Calculations on rhombohedral Cu3Cr4S8 [R3m] with r²SCAN+SOC yield a magnetic anisotropy constant of -0.16 MJ/m³, a magnetic anisotropy energy of -0.066 meV per magnetic atom and a spin magnetisation of 0.50 T.
Calculations on olivine-type Mn2SiS4 [Pnma] with hybrid HSE06, quasi-harmonic to first order yield a mean linear thermal expansion at 300 K by HSE06 of 11.9 10⁻⁶/K, a mean linear thermal expansion from 300 to 1000 K by HSE06 of 12.7 10⁻⁶/K, a mean Grüneisen parameter at 300 K by HSE06 of 1.14 and a thermal pressure coefficient at 300 K by HSE06 of 2.05 MPa/K.
Calculations on tetragonal MnPt15Zn4 [P4/mmm] with r²SCAN yield a magnetisation of 0.16 T and a spin polarisation at Fermi level of 3 %.
With r²SCAN+U and PBEsol+U, we obtain for triclinic BiNiO3 a static dielectric constant of 26.